Simulation summary

DFT-r2SCAN run on tetragonal Cu2BeSiS4 (space group I-42m) finished: hole polaron coupling constant α = 0.52, electron Fröhlich coupling constant = 0.41
DFT-r2SCAN run on triclinic ordered Hf0.75Zr0.25O2 (space group P1) finished: hole polaron coupling constant α = 3.3, electron Fröhlich coupling constant = 3.3
DFT-r2SCAN run on chalcopyrite MgSiAs2 (space group I-42d) finished: hole polaron coupling constant α = 0.23, electron Fröhlich coupling constant = 0.24
DFT-r2SCAN run on orthorhombic FeSi2 finished: hole polaron coupling constant α = 0.18, electron Fröhlich coupling constant = 0.81